1. barium bismuth niobium oxide Ba2BiNbO6 [#12]: r2SCAN+rVV10 volume of the conventional unit cell 312.2 Å³, number of atoms in the cell 20
2. C6H8N2O6 [#2]: r2SCAN+rVV10 unit cell volume (44 atoms) 394.2 Å³, volume per atom 8.960 Å³
3. half-Heusler MgCuSb: PW91 unit cell volume 243.5 Å³, number of atoms in the cell 12
4. RbBi2 [Fd-3m]: r2SCAN+D4 unit cell volume 885.5 Å³, number of atoms in the cell 24, volume per atom 36.90 Å³
5. NiSn2 [Fm-3m]: LDA cell volume V 233.4 Å³, number of formula units Z 4
6. BaCaW2O8 [I-4m2]: r2SCAN+rVV10 volume of the unit cell 408.5 Å³, number of formula units Z 2
7. ordered Ni2Ge1.5Si1.5 [#187]: PBEsol cell volume 137.4 Å³, number of atoms in the cell 10
8. AgAlSiSe4 [#82]: r2SCAN unit cell volume 346.6 Å³, number of atoms in the cell 14
9. lithium bismuth fluoride LiBiF6 [#148]: AM05 unit-cell volume (hexagonal axes) 314.4 Å³, number of atoms in the cell 24
10. TlCdBiCl6 [P312]: PBEsol volume of the unit cell (9 atoms) 282.4 Å³
11. Zn2Si2PAs3 [C2]: PET-MAD-S 1.6+D3(BJ) (machine-learned potential) unit cell volume 327.6 Å³, number of formula units Z 2, volume per atom 20.47 Å³
12. Zn2TeS [P-4m2]: Stillinger-Weber (force field) volume of the conventional unit cell 96.92 Å³, number of formula units Z 1, volume per atom 24.23 Å³
13. titanium niobium oxide Ti2NbO6 [#162]: r2SCAN+rVV10 cell volume V (9 atoms) 95.22 Å³, volume per atom 10.58 Å³
14. BiCd2Mn2InTe4 [Imm2]: r2SCAN+rVV10 unit cell volume (20 atoms) 674.2 Å³
15. silver molybdenum sulfide Ag2Mo4S9 [#4]: HSE06+D3 unit cell volume 537.3 Å³, number of atoms in the cell 30, volume per atom 17.91 Å³
16. alpha-V2O5: BLYP (remark: it relaxed far from the starting structure) unit-cell volume (Z = 2) 230.9 Å³